Calculated properties

Within r2SCAN, orthorhombic BaNiSi (Cmce, No. 64) is found to have a nearest-neighbour Ni–Si distance of 2.21 Å and a nearest-neighbour Ba–Si distance of 3.40 Å.